Computed values

[MACE-MPA-0 (machine-learned potential)] cubic Lu3GaO (Pm-3m): bulk modulus K = 89 GPa
[r²SCAN] orthorhombic WCr3B2 (Fmm2): volume-specific absorption cross-section σ_abs/V of a small sphere in H₂O (400–700 nm) = 10 μm²/μm³, volume-specific absorption cross-section σ_abs/V of a small sphere in H₂O (700–1350 nm) = 4.0 μm²/μm³
[r²SCAN] tetragonal SrMg8Ag4 (I4/mmm): single-crystal elastic constant C11 = 99.4 GPa, single-crystal elastic constant C12 = 20.0 GPa, single-crystal elastic constant C13 = 29.2 GPa, single-crystal elastic constant C33 = 98.9 GPa, single-crystal elastic constant C44 = 12.1 GPa, single-crystal elastic constant C66 = 14.6 GPa
[r²SCAN] tetragonal Zn4Ga2N (I41/amd), on the lattice of Mg4Ga2N: nearest-neighbor distance averaged over all atoms = 2.343 Å, mean radius of the first coordination shell around the zinc site = 2.179 Å